At the DFT-PBEsol level, RuSi2 [Fm-3m] shows a conventional cell volume of 178.6 Å³ and a number of formula units Z of 4.
According to DFT-r2SCAN, Zr2WHfSi4 [Pm] has a conventional cell volume of 131.3 Å³, a number of atoms in the cell of 8 and a volume per atom of 16.42 Å³.
At the PET-OMAD-S+D3(BJ) (machine-learned potential) level, Hf2N2BrI [Pmm2] shows a conventional cell volume of 125.4 Å³ and a number of formula units Z of 1.
According to r²SCAN+rVV10, Cs5SnBi2P [Pnma] has a conventional cell volume (Z = 4) of 1628 Å³ and a volume per atom of 45.23 Å³.